- Na3LiMn2Br4Cl4 (Pm): r2SCAN volume of the conventional unit cell 354.2 Å³, number of atoms in the cell 14
- LiBeSc2Ti4N7 (R3m): r2SCAN volume of the conventional unit cell (hexagonal axes) 423.4 Å³, number of formula units Z 3
- BaHgS2 (R-3m): HSE06 volume of the conventional unit cell (hexagonal axes) 469.9 Å³, number of formula units Z 3
- Ti3InN (Pm-3m): r2SCAN volume of the conventional unit cell 73.46 Å³, number of formula units Z 1, volume per atom 14.69 Å³
- ZnSiO3 (zinc metasilicate) (C2/m): rigid-ion Morse (force field) (remark: doubtful: it relaxed to a cell whose proportions differ from the given one's by over 8%) volume of the conventional unit cell (Z = 4) 215.6 Å³
- SmCo2In (Pmma): r2SCAN volume of the conventional unit cell 149.8 Å³, number of atoms in the cell 8, volume per atom 18.73 Å³
- Al3Ga5P2Sb6 (Pm): PET-OMat-S (machine-learned potential) volume of the conventional unit cell (16 atoms) 443.1 Å³
- Ru9Pt (P-6m2): GFN1-xTB (tight binding) volume of the conventional unit cell 145.6 Å³, number of formula units Z 1
- CaCd2Sb2 (P-3m1): PBEsol volume of the conventional unit cell (5 atoms) 139.3 Å³
- ZrBe2H2 (P6/mmm): r2SCAN volume of the conventional unit cell 41.65 Å³, number of formula units Z 1
- ullmannite-type IrBiSe: PBEsol volume of the conventional unit cell (Z = 4) 250.1 Å³, volume per atom 20.84 Å³
- SrO2 (strontium peroxide) (P2/c): r2SCAN+U+rVV10 volume of the conventional unit cell 172.0 Å³, number of atoms in the cell 12, volume per atom 14.33 Å³
- HfNbO4 (I41md): r2SCAN volume of the conventional unit cell 293.4 Å³, number of atoms in the cell 24
- MgCrC (Pbcm): r2SCAN volume of the conventional unit cell 141.4 Å³, number of formula units Z 4, volume per atom 11.78 Å³
- Ti4Ru3 (I4/mmm): r2SCAN volume of the conventional unit cell (14 atoms) 205.8 Å³
- CuAu-ordered Ga2PAs: PBE volume of the conventional unit cell 88.94 Å³, number of formula units Z 1
- CsKClI (P4/mmm): PBEsol volume of the conventional unit cell 180.9 Å³, number of atoms in the cell 4
- beta-HfMo2O8 (C2/c): r2SCAN volume of the conventional unit cell 568.1 Å³, number of atoms in the cell 44, volume per atom 12.91 Å³
- TiNbGa (P63/mmc): r2SCAN volume of the conventional unit cell 97.50 Å³, number of formula units Z 2
- Si4CSn2Ge (Cm): LDA volume of the conventional unit cell (16 atoms) 317.8 Å³
- Y2HfO3 (I4/mmm): rev-vdW-DF2 volume of the conventional unit cell 157.0 Å³, number of atoms in the cell 12
- CoNi2B3 (C2/m): PET-OMat-S (machine-learned potential) volume of the conventional unit cell 190.8 Å³, number of formula units Z 4, volume per atom 7.949 Å³
- Re4Te5S3 (R3m): r2SCAN+rVV10 volume of the conventional unit cell (hexagonal axes, 36 atoms) 794.9 Å³
- Zr3N (R-3c): PBEsol volume of the conventional unit cell (hexagonal axes, 24 atoms) 424.0 Å³, volume per atom 17.67 Å³